Calculated properties

formula; symmetry; functional; result
Cd2SeTe; P3m1; SG4; "cell volume 124.7 Å³; number of atoms in the cell 4; volume per atom 31.18 Å³"
NbCu7; Fm-3m; TM; cell volume (32 atoms) 398.1 Å³
B27-titanium monoboride; -; r2SCAN; "cell volume (8 atoms) 85.01 Å³; volume per atom 10.63 Å³"
V4CdO10; Amm2; r2SCAN; "cell volume (Z = 2) 441.4 Å³; volume per atom 14.71 Å³"
Al2SiSe; I-42d; r2SCAN; "cell volume (16 atoms) 373.8 Å³; volume per atom 23.36 Å³"
Cd2Pb3S3Se2; R-3m; PBEsol; cell volume (hexagonal axes, 30 atoms) 727.1 Å³
wurtzite magnesium selenide; -; PW91; "cell volume 109.6 Å³; number of formula units Z 2; volume per atom 27.39 Å³"
Cs2CuCl4 (cesium tetrachlorocuprate); Pnma; r2SCAN0; "cell volume (Z = 4) 927.6 Å³; volume per atom 33.13 Å³"